Simulation summary

monoclinic zirconium tin oxide ZrSnO4 [P2/c] was studied in G0W0 with the Bethe-Salpeter equation (from r²SCAN) (remark: estimated for the indirect exciton, with the direct one at 5.25 eV), where its calculated optical gap by G0W0 and the Bethe-Salpeter equation equals 5.16 eV. Within G0W0 with the Bethe-Salpeter equation (from r²SCAN), rhombohedral lithium silver lead bromide Li3Ag3PbBr8 [R3m] is found to have a calculated optical gap by G0W0 and the Bethe-Salpeter equation of 3.41 eV, an energy of the lowest direct exciton by G0W0 and the Bethe-Salpeter equation of 3.41 eV and a calculated binding energy of the exciton that the optical gap counts of 0.38 eV.